| Compound | Space group | Functional | Remark | Result |
|---|---|---|---|---|
| YNi$_4$Cd | F-43m | r2SCAN | - | volume of the unit cell 338.6 Å³; number of formula units Z 4; volume per atom 14.11 Å³ |
| Ba$_3$Pt$_4$Bi$_4$ | Immm | r2SCAN | - | unit-cell volume 651.0 Å³; number of atoms in the cell 22 |
| CaC2 | P42/mnm | rev-vdW-DF2 | - | unit cell volume 101.9 Å³; number of formula units Z 2 |
| Cu$_4$Cd$_3$GeBi$_4$ | P-43m | LDA | - | unit cell volume (Z = 1) 256.8 Å³ |
| Ca2NbO3N | P212121 | r2SCAN+rVV10 | - | unit cell volume (28 atoms) 376.6 Å³ |
| C$_{12}$H$_{14}$O$_2$S | P-1 | r2SCAN+rVV10 | - | volume of the conventional unit cell (58 atoms) 514.5 Å³ |
| Ba2Zn2SiPb | Amm2 | r2SCAN | - | unit cell volume 360.5 Å³; number of atoms in the cell 12 |
| Ti$_2$FeAl$_3$ | R-3m | EAM (force field) | doubtful: it relaxed to a cell whose proportions differ from the given one's by over 8% | unit cell volume (hexagonal axes) 287.1 Å³; number of formula units Z 3; volume per atom 15.95 Å³ |
| alpha-magnesium antimonide | - | WC | - | unit-cell volume (5 atoms) 128.6 Å³ |
| CuZrCl$_6$ | C2 | r2SCAN+rVV10 | - | unit cell volume (Z = 2) 400.0 Å³ |
| Y$_3$GeC | Pm-3m | PBEsol | - | unit-cell volume (Z = 1) 108.0 Å³; volume per atom 21.59 Å³ |
| Ti$_2$TaPd$_3$Ge$_3$ | Amm2 | BEEF-vdW | - | volume of the unit cell 289.0 Å³; number of atoms in the cell 18 |
| BaAg$_2$SnS$_2$Se$_2$ | C2 | HSE06 | - | cell volume 436.0 Å³; number of atoms in the cell 16; volume per atom 27.25 Å³ |
| Mg$_2$SiTe$_4$ | I-42m | r2SCAN | - | unit cell volume (Z = 2) 486.2 Å³ |
| rutile hafnia | - | r2SCAN+rVV10 | - | cell volume (Z = 2) 74.88 Å³ |
| Ag2Al | P-62m | PET-OMat-S (machine-learned potential) | - | unit cell volume 152.0 Å³; number of formula units Z 3 |
| HfZr2S6 | P-31m | PET-OMAD-S+D3(BJ) (machine-learned potential) | - | unit-cell volume 183.3 Å³; number of atoms in the cell 9 |
| Li$_2$BaSiSTeSe$_2$ | Cm | LDA | - | unit cell volume (Z = 2) 390.6 Å³; volume per atom 24.41 Å³ |
| ordered In$_{0.25}$Al$_{0.75}$N | P3m1 | PBE | - | unit cell volume 95.27 Å³; number of atoms in the cell 8; volume per atom 11.91 Å³ |
| MgHg$_2$ZnTe$_4$ | I-42m | PET-OMat-S (machine-learned potential) | - | unit cell volume 549.1 Å³; number of atoms in the cell 16; volume per atom 34.32 Å³ |
| Mg$_6$MnAs$_2$ | P-62m | TM | - | conventional cell volume 175.3 Å³; number of atoms in the cell 9 |
| CuGeBiSe | R3m | PBEsol | - | unit cell volume (hexagonal axes) 301.9 Å³; number of atoms in the cell 12 |
| face-centered cubic iridium | - | r2SCAN | - | conventional cell volume 57.16 Å³; number of atoms in the cell 4; volume per atom 14.29 Å³ |
| NaBiCoF$_6$ | P-31c | r2SCAN+U | - | unit cell volume (Z = 2) 256.0 Å³ |
| Ti$_2$WSi$_2$ | P4/mbm | r2SCAN+SOC | - | volume of the conventional unit cell 146.6 Å³; number of atoms in the cell 10 |
| NbRuNiSi$_2$ | I-4m2 | PBEsol | - | volume of the unit cell 136.5 Å³; number of atoms in the cell 10; volume per atom 13.65 Å³ |
| Mg$_6$Cr$_2$S$_9$ | P-31m | r2SCAN | - | volume of the unit cell 300.9 Å³; number of atoms in the cell 17 |
| sodium | Fm-3m | r2SCAN | - | cell volume (4 atoms) 151.0 Å³ |
| BaMn$_4$N$_3$ | P4/mmm | r2SCAN | - | unit cell volume (8 atoms) 106.6 Å³ |
| Ta$_2$FeAl$_3$ | P6$_3$/mmc | r2SCAN | - | unit cell volume (12 atoms) 178.2 Å³ |
| Ag$_5$Ta$_4$O$_{12}$ | F-43m | r2SCAN | - | unit cell volume 1141 Å³; number of atoms in the cell 84; volume per atom 13.58 Å³ |
| MgLiBi | F-43m | PET-OMat-S (machine-learned potential) | - | volume of the unit cell 281.6 Å³; number of atoms in the cell 12 |